When the (110) surface of Cu2ScO4 (C2/c) (ending in half a plane of Cu over ScO, from the bulk band edges) is calculated with HSE, the surface ionization energy is 7.91 eV.
We ran r2SCAN+rVV10 on a Pd(111)/corundum-structured In2O3(0001) stack (remark: this method failed a lab check: a work of adhesion's change between two substrates) and found that its work of separation is 1.40 J/m², its W_adh (upper limit 2 × metal surface energy) is 1.40 J/m² and its contact angle is 105 °.
When In3SiF7 (Cm, No. 8) is calculated with r2SCAN+rVV10, the energy above hull (E_hull) is 32 meV/atom, the cohesive energy of the solid is 4.31 eV atom⁻¹ and the density is 4.58 g/cm³.
We ran r²SCAN on intermetallic Ca2Pd3Pt (R-3m, No. 166) and found that its real part of the dielectric constant at a wavelength of 633 nm is -8.8 and its imaginary part of the dielectric constant at a wavelength of 633 nm is 15.
When the (001) surface of Ba2GdMoO6 (barium gadolinium molybdenum oxide) (C2/m, No. 12) (O termination above GdMoO2, from the bulk band edges) is calculated with r2SCAN+U, the surface ionization energy is 4.13 eV.
When TiIn2 (I41/amd) is calculated with r²SCAN, the enthalpy of formation is -0.17 eV atom⁻¹.
When RbLiTlI3 (rubidium lithium thallium iodide) (P21/m, No. 11) is calculated with r2SCAN+rVV10, the avg. Bader charge (Rb) is 0.83 e, the avg. Bader charge (Li) is 0.89 e, the avg. Bader charge (Tl) is 0.57 e and the avg. Bader charge (I) is -0.77 e.
When Sc2Ti3Si4 (scandium titanium silicide) (P21/c, No. 14) is calculated with r²SCAN, the bulk resistivity times mean free path along the axis where the product is largest is 26.3 ×10⁻¹⁶ Ω m².
When Cu5NiSb2 (copper nickel antimonide) (I4/mmm, No. 139) is calculated with MACE-MPA-0 (machine-learned potential), the Hill shear modulus is 27.99 GPa, the E_VRH is 77.38 GPa, the highest zone-center phonon frequency of the computed cell is 178.7 cm⁻¹, the excess enthalpy over a mechanical mixture of Pm-3m Ni3Sb and Pm-3m Cu3Sb is 8.387 meV/atom, the Poisson's ratio (Voigt–Reuss–Hill average) is 0.382 and the longitudinal wave velocity of the polycrystalline aggregate is 4.065 km s⁻¹.
When Chevrel phase CaMo6S8(11-20) surface (S termination above S) is calculated with r²SCAN, the mean in-plane tensile surface stress is 0.9 N/m.
When intermetallic Ce3Ga (Pm-3m, No. 221) is calculated with r²SCAN, the first-neighbor distance r(Ce–Ce) is 3.32 angstrom and the dNN(Ce–Ga) is 3.32 angstrom.
When TaNb2C3 (tantalum niobium carbide) (P63/mmc, No. 194) (spin-restricted) is calculated with r²SCAN, the bulk elastic modulus is 320 GPa.
We ran r²SCAN on intermetallic Ba3AgGa4 (Pmmn, No. 59) and found that its PDOS(EF) of barium 5d orbitals per eV per atom of Ba is 0.23, its PDOS(EF) of silver 4d orbitals per eV per atom of Ag is 0.050, its PDOS(EF) of gallium 4s orbitals per eV per atom of Ga is 0.034 and its PDOS(EF) of gallium 4p orbitals per eV per atom of Ga is 0.39.
When orthorhombic ScAlN2(110) [wurtzite (10-10)]/tetragonal BaTiO3(110) is calculated with r2SCAN+rVV10, the work of separation is 1.43 J/m², the shortest nearest-neighbor distance across the interface is 1.85 angstrom and the interfacial dipole shift is 0.773 eV.
We ran r2SCAN with HSE06 band edges on a zinc self-interstitial (Zn_i) in inverse spinel zinc orthostannate (Imma, No. 74) (at the allowed chemical potentials that minimize its formation energy) (remark: further charges may be stable) and found that its formation energy at the VBM for charge state +2 is -2.87 eV and its formation energy at the VBM for charge state 0 is 2.63 eV.
When the (010) surface of NaTi5Se8 (sodium titanium selenide) (C2/m, No. 12) (NaTi5Se8 termination above NaTi5Se8) is calculated with r²SCAN, the mean in-plane tensile surface stress is -0.1 N/m.